Cu1 In3 P2 Te2 (P-4m2), magnesium substituting for indium, 1d position, fractional coordinates 0, 0, 0.5
functional: r2SCAN+rVV10 with HSE06 band edges
(-1/0) charge transition level above the VBM: 0.04 eV
(-1/0) charge transition level below the CBM: 0.76 eV

spinel MgSc2Se4 (Fd-3m), Se vacancy
functional: DD-RSH-CAM
remark: further charges may be stable
(0/+2) charge transition level above the VBM: 2.17 eV
(0/+2) charge transition level below the CBM: 0.31 eV

C4 N4 Pt1 Rb2 (Imma), platinum vacancy
functional: r2SCAN with HSE06 band edges
(+1/+2) charge transition level above the VBM: 1.21 eV
(+1/+2) charge transition level below the CBM: 2.27 eV
(0/+1) charge transition level above the VBM: 2.18 eV
(0/+1) charge transition level below the CBM: 1.30 eV

AgScS2 (P-3m1), Cl on S's site
functional: DFT-HSE06
remark: further charges may be stable
(0/+1) charge transition level above the VBM: 1.92 eV
(0/+1) charge transition level below the CBM: 0.01 eV

Ag1 Ba1 Sc1 Se1 Te2 (Cmcm), tellurium vacancy
functional: DD-RSH-CAM
remark: further charges may be stable; By its imaginary polar vibration the perfect crystal would distort at 0 K, and these numbers are for the undistorted form
(+1/+2) charge transition level above the VBM: 0.74 eV
(+1/+2) charge transition level below the CBM: 0.69 eV
(0/+1) charge transition level above the VBM: 0.83 eV
(0/+1) charge transition level below the CBM: 0.60 eV

sinoite (Si2N2O), aluminum substituting for silicon complexed with fluorine substituting for oxygen
functional: DFT-HSE06
(-2/0) charge transition level above the VBM: 4.89 eV
(-2/0) charge transition level below the CBM: 1.72 eV

Ag2 Cd1 Ga2 S8 Zn3 (P1), aluminum substituting for zinc, site at 0.99 0.5 0.76, multiplicity 1, Wyckoff letter a
functional: r2SCAN with HSE06 band edges
(0/+1) charge transition level above the VBM: 2.63 eV
(0/+1) charge transition level below the CBM: 0.04 eV

perovskite YScO3, oxygen vacancy, crystallographic site 8d, x/a = 0.19, y/b = 0.57, z/c = 0.69
functional: DFT-HSE06
remark: further charges may be stable
(-2/-1) charge transition level above the VBM: 5.80 eV
(-2/-1) charge transition level below the CBM: 0.53 eV